Computed values

Formula & Symmetry & Method & r2SCAN frequency of the lowest optical mode at Γ (negative values denote imaginary frequencies) [cm⁻¹] & Highest zone-centre mode frequency from r²SCAN, neglecting LO–TO splitting [cm⁻¹] & min. cell-doubling phonon freq. (r2SCAN, imaginary as negative) [cm⁻¹] & Wavenumber of the largest imaginary mode at the r²SCAN level (written as negative, 0 if absent) [cm⁻¹] & Upper limit of the r2SCAN phonon spectrum [cm⁻¹] & avg. phonon freq. (DFT, r2SCAN) [cm⁻¹] \\
\hline
vanadium aluminum boride (V2AlB6) & P6/mmm & r2SCAN, harmonic & 279 & 964 & 195 & 0 & 964 & 542 \\
barium gallium oxide (BaGa4O7) & C2/c & r2SCAN, harmonic & 65 & 841 & 21 & 0 & 859 & 358 \\